compound	space group	method	mean Bader charge (Ca) [e]	mean Bader charge (Ac) [e]	mean Bader charge (As) [e]	mean Bader charge (Te) [e]
CaAcAsTe	R3m	r2SCAN+rVV10	1.47	1.84	-1.89	-1.42